Computed values

We ran GGA-PBE on L12 MnPd3 (space group Pm-3m) and found that its unit cell volume (4 atoms) is 60.30 Å³.
We ran r²SCAN on the lead tin mercury selenide Pb2SnHg2Se5 (space group I4mm) and found that its unit cell volume is 535.4 Å³ and its number of formula units Z is 2.
We ran PET-OMAD-S (machine-learned potential) on Sc4BAs2 (space group I4/mmm) and found that its unit cell volume is 266.5 Å³ and its number of atoms in the cell is 14.
When MnCo3 intermetallic (space group R-3m) is calculated with r²SCAN, the unit cell volume (hexagonal axes, 12 atoms) is 138.7 Å³ and the volume per atom is 11.56 Å³.